First-principles data

orthorhombic AlInN<sub>2</sub> (Pna2<sub>1</sub>), N vacancy (VN) by the study of a defect in DD-RSH-CAM (with r2SCAN+rVV10's lattice and size correction) → energy distance from the anion vacancy's deepest charge transition level to the closer band edge with the DD-RSH-CAM hybrid functional 0.92 eV